When CoPdNi (P-3m1) is calculated with EAM (force field), the cell volume is 75.22 Å³ and the number of atoms in the cell is 6.

When TiMoSSe3 (P3m1) is calculated with PBE+D3(BJ), the cell volume is 117.7 Å³ and the number of atoms in the cell is 6.